[r2SCAN] AgMgAcP₂ (P3m1): bulk modulus K = 72 GPa
[r2SCAN] Al₃AuCa₂ (P6₃/mmc): interband ε2 at 3 eV = 14, interband ε2 at 5 eV = 6.4